Computed values

InGa₂AlO₆ (R3) | MACE-MPA-0 (machine-learned potential) | unit cell volume (hexagonal axes): 310.4 Å³ | number of atoms in the cell: 30
Co₃Ni₃C (P3̄m1) | DFT-r2SCAN | unit cell volume (Z = 4): 297.1 Å³
Zn₃Al₂S₆ (R3) | DFT-r2SCAN | unit cell volume (hexagonal axes, Z = 3): 682.4 Å³
SrPdCd4 (F-43m) | SevenNet-0 (machine-learned potential) | unit cell volume: 572.9 Å³ | number of atoms in the cell: 24
Nb2MoRu4Ag (P4/mmm) | DFT-r2SCAN | unit cell volume (8 atoms): 122.7 Å³
ThSc₄ (Cmmm) | DFT-r2SCAN | unit cell volume (10 atoms): 261.0 Å³ | volume per atom: 26.10 Å³
AlLa (Pm3̄m) | DFT-HSE06 | unit cell volume (Z = 1): 54.94 Å³
C₁₂H₆N₄ (C2/c) | r2SCAN+rVV10 | unit cell volume: 931.9 Å³ | number of formula units Z: 4
ZnIn₂Cl₄ (Pnma) | r2SCAN+rVV10 | unit cell volume (Z = 4): 791.3 Å³ | volume per atom: 28.26 Å³
LaFe₈Si₅ (I4/mcm) | DFT-r2SCAN | unit cell volume: 751.0 Å³ | number of formula units Z: 4
NaRuPb₂O₆ (P2₁/c) | DFT-r2SCAN | unit cell volume: 260.9 Å³ | number of formula units Z: 2
SrSnO₂ (P4mm) | PET-OMat-S (machine-learned potential) (remark: doubtful: it relaxed to a cell whose proportions differ from the given one's by over 8%) | unit cell volume (Z = 1): 75.24 Å³